Calculated properties

## La₄RhSb [C2/c, monoclinic]
r²SCAN results
ωp: 1.72 eV
rms Fermi velocity ⟨v_F²⟩^(1/2): 2.17 ×10⁵ m/s
product of resistivity and mean free path: 39.3 ×10⁻¹⁶ Ω m²
lowest Drude plasma frequency: 1.51 eV
maximum plasma frequency: 1.88 eV
resistivity scaling figure of merit ρλ for the best axis: 31.6 ×10⁻¹⁶ Ω m²

## Sc₅Co₄Al [P4/mmm, tetragonal]
r²SCAN results
ωp: 2.98 eV
rms Fermi velocity ⟨v_F²⟩^(1/2): 3.47 ×10⁵ m/s
product of resistivity and mean free path: 22.8 ×10⁻¹⁶ Ω m²
lowest Drude plasma frequency: 0.61 eV
maximum plasma frequency: 3.63 eV
resistivity scaling figure of merit ρλ for the best axis: 15.6 ×10⁻¹⁶ Ω m²

## La3NiIr2Sn3 [P-62m]
r²SCAN results
ωp: 2.93 eV
rms Fermi velocity ⟨v_F²⟩^(1/2): 4.13 ×10⁵ m/s
product of resistivity and mean free path: 26.1 ×10⁻¹⁶ Ω m²
lowest Drude plasma frequency: 2.36 eV
maximum plasma frequency: 3.81 eV
resistivity scaling figure of merit ρλ for the best axis: 16.6 ×10⁻¹⁶ Ω m²

## Mg₂Pt₅ZnB₂ [P4/mbm, tetragonal]
r²SCAN results
ωp: 4.59 eV
rms Fermi velocity ⟨v_F²⟩^(1/2): 5.76 ×10⁵ m/s
product of resistivity and mean free path: 15.3 ×10⁻¹⁶ Ω m²
lowest Drude plasma frequency: 3.31 eV
maximum plasma frequency: 6.43 eV
resistivity scaling figure of merit ρλ for the best axis: 8.98 ×10⁻¹⁶ Ω m²

## Cu₂Au₂Sb [P4/mbm, tetragonal]
r²SCAN results
ωp: 5.96 eV
rms Fermi velocity ⟨v_F²⟩^(1/2): 8.57 ×10⁵ m/s
product of resistivity and mean free path: 12.4 ×10⁻¹⁶ Ω m²
lowest Drude plasma frequency: 5.43 eV
maximum plasma frequency: 6.21 eV
resistivity scaling figure of merit ρλ for the best axis: 11.7 ×10⁻¹⁶ Ω m²

## Y₄Si₂C [C2/m, monoclinic]
r²SCAN results
ωp: 2.15 eV
rms Fermi velocity ⟨v_F²⟩^(1/2): 3.43 ×10⁵ m/s
product of resistivity and mean free path: 38.9 ×10⁻¹⁶ Ω m²
lowest Drude plasma frequency: 1.49 eV
maximum plasma frequency: 2.78 eV
resistivity scaling figure of merit ρλ for the best axis: 25.0 ×10⁻¹⁶ Ω m²

## Y2RhIr3Si4 [P-4m2]
r²SCAN results
ωp: 4.03 eV
rms Fermi velocity ⟨v_F²⟩^(1/2): 5.08 ×10⁵ m/s
product of resistivity and mean free path: 18.7 ×10⁻¹⁶ Ω m²
lowest Drude plasma frequency: 3.72 eV
maximum plasma frequency: 4.59 eV
resistivity scaling figure of merit ρλ for the best axis: 15.1 ×10⁻¹⁶ Ω m²

## Ni₉Al₃C [P4/mmm, tetragonal]
r²SCAN results
ωp: 2.15 eV
rms Fermi velocity ⟨v_F²⟩^(1/2): 1.80 ×10⁵ m/s
product of resistivity and mean free path: 20.8 ×10⁻¹⁶ Ω m²
lowest Drude plasma frequency: 1.70 eV
maximum plasma frequency: 2.34 eV
resistivity scaling figure of merit ρλ for the best axis: 18.0 ×10⁻¹⁶ Ω m²

## ordered Hf₀.₅Zr₀.₅GeSb [P4mm, tetragonal]
r²SCAN results
ωp: 4.54 eV
rms Fermi velocity ⟨v_F²⟩^(1/2): 7.30 ×10⁵ m/s
product of resistivity and mean free path: 18.4 ×10⁻¹⁶ Ω m²
lowest Drude plasma frequency: 2.48 eV
maximum plasma frequency: 5.28 eV
resistivity scaling figure of merit ρλ for the best axis: 13.8 ×10⁻¹⁶ Ω m²

## CaNiCuGe₂ [I4̄m2, tetragonal]
r²SCAN results
ωp: 5.58 eV
rms Fermi velocity ⟨v_F²⟩^(1/2): 6.33 ×10⁵ m/s
product of resistivity and mean free path: 10.6 ×10⁻¹⁶ Ω m²
lowest Drude plasma frequency: 5.36 eV
maximum plasma frequency: 5.99 eV
resistivity scaling figure of merit ρλ for the best axis: 10.4 ×10⁻¹⁶ Ω m²

## ScTi₂Mn₉ [R3̄m, rhombohedral]
r²SCAN results
ωp: 2.23 eV
rms Fermi velocity ⟨v_F²⟩^(1/2): 2.46 ×10⁵ m/s
product of resistivity and mean free path: 25.8 ×10⁻¹⁶ Ω m²
lowest Drude plasma frequency: 1.94 eV
maximum plasma frequency: 2.36 eV
resistivity scaling figure of merit ρλ for the best axis: 23.1 ×10⁻¹⁶ Ω m²

## As₈Se₃ [R3̄m, rhombohedral]
r2SCAN+rVV10 results
ωp: 1.49 eV
rms Fermi velocity ⟨v_F²⟩^(1/2): 4.68 ×10⁵ m/s
product of resistivity and mean free path: 107 ×10⁻¹⁶ Ω m²
lowest Drude plasma frequency: 1.34 eV
maximum plasma frequency: 1.56 eV
resistivity scaling figure of merit ρλ for the best axis: 98.9 ×10⁻¹⁶ Ω m²

## CrPd₂Pt₈ [C2/m, monoclinic]
r²SCAN results
ωp: 3.09 eV
rms Fermi velocity ⟨v_F²⟩^(1/2): 2.02 ×10⁵ m/s
product of resistivity and mean free path: 12.1 ×10⁻¹⁶ Ω m²
lowest Drude plasma frequency: 2.71 eV
maximum plasma frequency: 3.28 eV
resistivity scaling figure of merit ρλ for the best axis: 10.4 ×10⁻¹⁶ Ω m²

## PtAu₃In₂ [C2/m, monoclinic]
r²SCAN results
ωp: 5.69 eV
rms Fermi velocity ⟨v_F²⟩^(1/2): 8.81 ×10⁵ m/s
product of resistivity and mean free path: 14.4 ×10⁻¹⁶ Ω m²
lowest Drude plasma frequency: 5.34 eV
maximum plasma frequency: 6.14 eV
resistivity scaling figure of merit ρλ for the best axis: 12.7 ×10⁻¹⁶ Ω m²

## Fe2Ga [P63/mmc]
r²SCAN results
ωp: 5.88 eV
rms Fermi velocity ⟨v_F²⟩^(1/2): 5.12 ×10⁵ m/s
product of resistivity and mean free path: 9.86 ×10⁻¹⁶ Ω m²
lowest Drude plasma frequency: 5.16 eV
maximum plasma frequency: 6.21 eV
resistivity scaling figure of merit ρλ for the best axis: 9.04 ×10⁻¹⁶ Ω m²

## Mg₄PdZn₃ [P4/mmm, tetragonal]
r²SCAN results
ωp: 7.07 eV
rms Fermi velocity ⟨v_F²⟩^(1/2): 10.7 ×10⁵ m/s
product of resistivity and mean free path: 11.3 ×10⁻¹⁶ Ω m²
lowest Drude plasma frequency: 6.51 eV
maximum plasma frequency: 7.34 eV
resistivity scaling figure of merit ρλ for the best axis: 10.7 ×10⁻¹⁶ Ω m²

## SrCaGaSi [Amm2]
r²SCAN results
ωp: 2.38 eV
rms Fermi velocity ⟨v_F²⟩^(1/2): 4.39 ×10⁵ m/s
product of resistivity and mean free path: 39.4 ×10⁻¹⁶ Ω m²
lowest Drude plasma frequency: 1.06 eV
maximum plasma frequency: 3.58 eV
resistivity scaling figure of merit ρλ for the best axis: 17.8 ×10⁻¹⁶ Ω m²

## cubic perovskite BaRuO₃
r²SCAN results
ωp: 4.20 eV
rms Fermi velocity ⟨v_F²⟩^(1/2): 5.96 ×10⁵ m/s
product of resistivity and mean free path: 16.8 ×10⁻¹⁶ Ω m²
transport spin polarization Pt: -43 %

## Ba₂Au₃Sn₄Ge [P4̄m2, tetragonal]
r²SCAN results
ωp: 3.62 eV
rms Fermi velocity ⟨v_F²⟩^(1/2): 5.53 ×10⁵ m/s
product of resistivity and mean free path: 23.1 ×10⁻¹⁶ Ω m²
lowest Drude plasma frequency: 2.17 eV
maximum plasma frequency: 4.16 eV
resistivity scaling figure of merit ρλ for the best axis: 18.2 ×10⁻¹⁶ Ω m²

## filled skutterudite BaPt₄Ge₁₂
r²SCAN results
ωp: 3.37 eV
rms Fermi velocity ⟨v_F²⟩^(1/2): 4.02 ×10⁵ m/s
product of resistivity and mean free path: 19.6 ×10⁻¹⁶ Ω m²

## BaSrNiO₄ [I4mm, tetragonal]
r2SCAN+U results
ωp: 1.93 eV
rms Fermi velocity ⟨v_F²⟩^(1/2): 1.77 ×10⁵ m/s
product of resistivity and mean free path: 28.7 ×10⁻¹⁶ Ω m²
lowest Drude plasma frequency: 1.21 eV
maximum plasma frequency: 2.21 eV
resistivity scaling figure of merit ρλ for the best axis: 24.9 ×10⁻¹⁶ Ω m²

## Zr₄InGe₇ [I4̄m2, tetragonal]
r²SCAN results
ωp: 2.75 eV
rms Fermi velocity ⟨v_F²⟩^(1/2): 5.29 ×10⁵ m/s
product of resistivity and mean free path: 36.0 ×10⁻¹⁶ Ω m²
lowest Drude plasma frequency: 1.87 eV
maximum plasma frequency: 3.10 eV
resistivity scaling figure of merit ρλ for the best axis: 28.5 ×10⁻¹⁶ Ω m²

## VW₄Cr₅ [P4/mmm, tetragonal]
r²SCAN results
ωp: 4.74 eV
rms Fermi velocity ⟨v_F²⟩^(1/2): 5.87 ×10⁵ m/s
product of resistivity and mean free path: 14.3 ×10⁻¹⁶ Ω m²
lowest Drude plasma frequency: 4.26 eV
maximum plasma frequency: 4.96 eV
resistivity scaling figure of merit ρλ for the best axis: 13.0 ×10⁻¹⁶ Ω m²

## Ca2Rh3P2 [C2/m]
r²SCAN results
ωp: 3.42 eV
rms Fermi velocity ⟨v_F²⟩^(1/2): 3.74 ×10⁵ m/s
product of resistivity and mean free path: 18.2 ×10⁻¹⁶ Ω m²
lowest Drude plasma frequency: 1.82 eV
maximum plasma frequency: 4.39 eV
resistivity scaling figure of merit ρλ for the best axis: 10.9 ×10⁻¹⁶ Ω m²

## IrAu₂Zn₃ [Cmmm, orthorhombic]
r²SCAN results
ωp: 5.87 eV
rms Fermi velocity ⟨v_F²⟩^(1/2): 9.19 ×10⁵ m/s
product of resistivity and mean free path: 13.9 ×10⁻¹⁶ Ω m²
lowest Drude plasma frequency: 5.33 eV
maximum plasma frequency: 6.73 eV
resistivity scaling figure of merit ρλ for the best axis: 11.0 ×10⁻¹⁶ Ω m²

## HfPd [Cmcm]
r²SCAN results
ωp: 3.61 eV
rms Fermi velocity ⟨v_F²⟩^(1/2): 4.03 ×10⁵ m/s
product of resistivity and mean free path: 16.8 ×10⁻¹⁶ Ω m²
lowest Drude plasma frequency: 3.45 eV
maximum plasma frequency: 3.84 eV
resistivity scaling figure of merit ρλ for the best axis: 14.9 ×10⁻¹⁶ Ω m²

## La₅Sn₂NTe [P4/mmm, tetragonal]
r2SCAN+rVV10 results
ωp: 2.15 eV
rms Fermi velocity ⟨v_F²⟩^(1/2): 2.55 ×10⁵ m/s
product of resistivity and mean free path: 28.9 ×10⁻¹⁶ Ω m²
lowest Drude plasma frequency: 1.55 eV
maximum plasma frequency: 2.40 eV
resistivity scaling figure of merit ρλ for the best axis: 24.1 ×10⁻¹⁶ Ω m²

## HfZn₂Al [P4/mmm, tetragonal]
r²SCAN results
ωp: 5.22 eV
rms Fermi velocity ⟨v_F²⟩^(1/2): 7.80 ×10⁵ m/s
product of resistivity and mean free path: 15.0 ×10⁻¹⁶ Ω m²
lowest Drude plasma frequency: 4.85 eV
maximum plasma frequency: 5.40 eV
resistivity scaling figure of merit ρλ for the best axis: 13.8 ×10⁻¹⁶ Ω m²

## Ca₂ZnAl₃ [Cm, monoclinic]
r²SCAN results
ωp: 3.69 eV
rms Fermi velocity ⟨v_F²⟩^(1/2): 5.56 ×10⁵ m/s
product of resistivity and mean free path: 21.7 ×10⁻¹⁶ Ω m²
lowest Drude plasma frequency: 3.27 eV
maximum plasma frequency: 4.24 eV
resistivity scaling figure of merit ρλ for the best axis: 18.2 ×10⁻¹⁶ Ω m²

## Ta2Nb5Ir [I4/mmm]
r²SCAN results
ωp: 6.01 eV
rms Fermi velocity ⟨v_F²⟩^(1/2): 6.15 ×10⁵ m/s
product of resistivity and mean free path: 8.93 ×10⁻¹⁶ Ω m²
lowest Drude plasma frequency: 4.75 eV
maximum plasma frequency: 6.55 eV
resistivity scaling figure of merit ρλ for the best axis: 7.51 ×10⁻¹⁶ Ω m²

## Zr₂Ir₃Pt₃ [Pmmm, orthorhombic]
r²SCAN results
ωp: 4.93 eV
rms Fermi velocity ⟨v_F²⟩^(1/2): 5.26 ×10⁵ m/s
product of resistivity and mean free path: 11.5 ×10⁻¹⁶ Ω m²
lowest Drude plasma frequency: 4.30 eV
maximum plasma frequency: 5.40 eV
resistivity scaling figure of merit ρλ for the best axis: 9.57 ×10⁻¹⁶ Ω m²

## YAgGa3 [I4mm]
r²SCAN results
ωp: 4.20 eV
rms Fermi velocity ⟨v_F²⟩^(1/2): 9.42 ×10⁵ m/s
product of resistivity and mean free path: 27.1 ×10⁻¹⁶ Ω m²
lowest Drude plasma frequency: 2.41 eV
maximum plasma frequency: 4.86 eV
resistivity scaling figure of merit ρλ for the best axis: 20.6 ×10⁻¹⁶ Ω m²